Simulation summary

[HSE06] ordered Sb₂Se₂.₂₅S₀.₇₅ (space group P1̄), (001) surface plane, top layer 2 Se, then 2 Sb and 2 Se, from the bulk band edges: E_vac − E_VBM = 5.5 eV
[r2SCAN] Sr₄AlTaO₈ (strontium aluminum tantalum oxide) (space group Cmmm), (010) surface plane, top layer Sr₂O₂, then AlTaO₄, from the bulk band edges: E_vac − E_VBM = 3.9 eV
[PBEsol] PtBiS (platinum bismuth sulfide) (space group P2₁3), (001) surface plane, 6.3 Å thick film: E_vac − E_VBM = 4.6 eV
[r2SCAN] B₂InO₆Sc (space group R3̄), (101̄4) surface plane, top layer a half layer of O, then a half layer of O and ScInB₂O₂, from the bulk band edges: E_vac − E_VBM = 7.6 eV
[HSE06] ordered Ga₀.₅Al₀.₅Sb (space group R3m), (011̄8) surface plane, top layer GaAlSb₂, then GaAlSb₂, from the bulk band edges: E_vac − E_VBM = 5.0 eV
[r2SCAN+U] CaMnO₃ (calcium manganese oxide) (space group Pnma), (121) surface plane: E_vac − E_VBM = 6.6 eV
[r2SCAN] GaMo₄Se₄Te₄ (space group F4̄3m), (111) surface plane, top layer Mo, then 3 Se, from the bulk band edges: E_vac − E_VBM = 3.9 eV
[r2SCAN] lime (CaO), (100) surface plane: E_vac − E_VBM = 4.2 eV
[r2SCAN+rVV10] Ba4As2Te (space group I41/amd), (001) surface, ending in half a plane of Te over 2 Ba, from the bulk band edges: E_vac − E_VBM = 3.2 eV
[HSE06] LiMg₂RuH₇ (lithium magnesium ruthenium hydride) (space group P6₃/mmc), (0001) surface plane, top layer 3 H, then Mg, from the bulk band edges: E_vac − E_VBM = 6.3 eV
[r2SCAN] CuMg₂AlSe₄ (copper magnesium aluminum selenide) (space group I4̄2m), (110) surface plane, top layer CuAlSe₂, then Mg₂Se₂, from the bulk band edges: E_vac − E_VBM = 5.7 eV
[r2SCAN] ZnBeO₂ (zinc beryllium oxide) (space group I4̄2d), (101) surface plane, top layer a half layer of O, then Zn, from the bulk band edges: E_vac − E_VBM = 6.1 eV
[r2SCAN] ScCrN2 (space group R-3m), (10-11) surface, ending in half a plane of Cr over N, from the bulk band edges: E_vac − E_VBM = 4.2 eV
[HSE06] CsH₆KSi (space group F4̄3m), (110) surface plane, 11.4 Å thick film: E_vac − E_VBM = 4.9 eV
[r2SCAN] CsCeF5 (space group P21/c), (10-1) surface, ending in 3 F over 2 F, F, CsCeF3, Cs2Ce2F2, CsCeF3, F, 2 F and 2 F, from the bulk band edges: E_vac − E_VBM = 8.6 eV
[HSE06] Ag₃CuIn₄Te₈ (silver copper indium telluride) (space group P4̄), (101) surface plane, top layer Ag, then Ag and 2 Te, from the bulk band edges: E_vac − E_VBM = 5.3 eV